Compound; Space group; Case; Theory; Remark; Result; experimental value
BFeNY; P4/nmm, No. 129; -; r²SCAN + SOC; -; Fe orbital magnetic moment (spin quantization axis along c) 0.037 Bohr magnetons; -
Fe2Mo2O7(SeO3)2·H2O; C2/c, No. 15; -; r²SCAN+U; -; "shear modulus G 28.5 GPa; tensile modulus 71.7 GPa; negative ratio of transverse to axial strain 0.26; density 4.19 g/cm3; bulk modulus 44.4 GPa; universal anisotropic index 1.6"; density 4.223 g/cm³ (calculated from cell, X-ray diffraction)
Ca8AgZn2; C2/m; -; r²SCAN; -; "elastic stiffness constant C11 34.1 GPa; elastic stiffness constant C12 16.5 GPa; elastic stiffness constant C13 17.6 GPa; elastic stiffness constant C22 41.5 GPa; elastic stiffness constant C23 19.1 GPa; elastic stiffness constant C33 38.6 GPa"; -
BGeTa2; P63/mmc, No. 194; -; N12; -; volume 14.4 Å³/atom; -
C4H8Li2O8; P-1; -; r²SCAN+rVV10; -; "effective mass of holes at an angle of 2° to [1−1−1] 1.2 m0; effective mass of holes at an angle of 22° to [11−1] 30 m0"; -
Ga3Zn7; P-1, No. 2; neutral zinc vacancy (V(Zn)) (site 2 of 4), 30-atom supercell; HSE06; doubtful; DOS within ~0.4 eV of E_F 0.215 states/eV per atom; -
LaTeF; P63/mmc; at 300 K; r²SCAN; -; "κ_L along a 4.3 W m⁻¹ K⁻¹; κ_L,b 4.3 W m⁻¹ K⁻¹; κ_lat (c axis) 5.3 W m⁻¹ K⁻¹"; -
Re3S4Se4Ta; P3m1, No. 156; -; LDA; -; net spin moment 0.00 μB per atom; -
Rb2CuHgCl6; I4/mmm; -; r²SCAN+U+rVV10; -; net spin moment 0.00 μB per atom; -
P21/m HfSe3(001) on Fd-3m Si(110), fit 3; -; -; r²SCAN+rVV10; -; "work of interfacial separation 1.33 J/m^2; shortest interatomic distance across the interface 2.23 Å; interface dipole potential -0.126 eV"; -
Au5La5Rh2; C2/m, No. 12; -; r²SCAN; -; "optical reflectivity R at 450 nm 48 %; optical reflectivity R at 550 nm 51 %; optical reflectivity R at 633 nm 51 %; optical reflectivity R at 650 nm 51 %"; -
C4H4S2; P21, No. 4; -; r²SCAN+D3(BJ); -; volume 13.9 Å³/atom; -
Ag(111) deposited on Ta3N5(011) (pseudobrookite structure); -; -; r²SCAN+rVV10 with HSE06 band edges; -; n-type Schottky barrier 0.04 eV; -
AuGaU; P63/mmc, No. 194; -; r²SCAN; -; "gallium 4s occupation number per atom 1.1; Ga 4s-band center vs. E_F (occupied states) -6.68 eV; gallium 4p occupation number per atom 2.1; Ga 4p-band center vs. E_F (occupied states) -2.97 eV"; -
HfMgS6Sc2; R3, No. 146; -; r²SCAN; signs depend on the cell's orientation; "d11 -0.8 pC/N; d14 3.7 pC/N; d15 -4.2 pC/N; d22 -1.0 pC/N; d31 -1.1 pC/N; d33 -0.5 pC/N"; -
GeS6Sn4; Cc, No. 9; -; r²SCAN+rVV10; -; energy spacing of the two uppermost valence bands 0.13 eV; -
AgMg4Pd5; P4/mmm, No. 123; -; r²SCAN; -; "plasma energy ħω_p 6.04 eV; √⟨v_F²⟩ 8.76 ×10⁵ m/s; bulk resistivity × electron mean free path 12.6 ×10⁻¹⁶ Ω m²; minimum plasma frequency 5.11 eV; Drude plasma energy (maximum over directions) 6.45 eV; ρλ along the most favorable axis 10.6 ×10⁻¹⁶ Ω m²"; -
AlNbO4 (aluminum niobate); Pbcn, No. 60; -; r²SCAN; -; "max. phonon frequency 867 cm^-1; highest Γ-point LO phonon wavenumber 860 cm^-1; mean phonon frequency 429 cm^-1; Debye characteristic temperature from the first moment of the phonon spectrum 824 K; largest gap in the vibrational density of states (VDOS) 0 cm^-1; ZPE 79.9 meV/atom"; -
La4Bi2N; P21/m; -; r²SCAN+rVV10; -; "lanthanum 5d density of states at the Fermi energy per eV per lanthanum atom 0.84; lanthanum 4f density of states at the Fermi energy per eV per lanthanum atom 0.070; bismuth 6s density of states at the Fermi energy per eV per bismuth atom 0.007; bismuth 6p density of states at the Fermi energy per eV per bismuth atom 0.062; nitrogen 2p density of states at the Fermi energy per eV per nitrogen atom 0.055"; -
C16H18Cl2N4; P-1, No. 2; -; HSE06; -; calculated band-gap energy 4.20 eV; -
F3K3O4Ti; Cmcm, No. 63; -; r²SCAN; -; "elastic stiffness constant C44 13.0 GPa; elastic stiffness constant C55 19.6 GPa; elastic stiffness constant C66 15.7 GPa"; -
Hf3S6Sr; C2/m, No. 12; -; r²SCAN+rVV10; -; calculated band-gap energy 0.00 eV; -
AuK2Sb; Cmcm, No. 63; (310) face, terminated by Sb over 2 K, from the bulk band edges; r²SCAN+rVV10; -; surface ionization energy 2.96 eV; -
LaPt2TiZn; I-4m2, No. 119; -; r²SCAN; -; "CIE L* 76; color coordinate a* 3; b* (CIELAB color) 6; C* 7"; -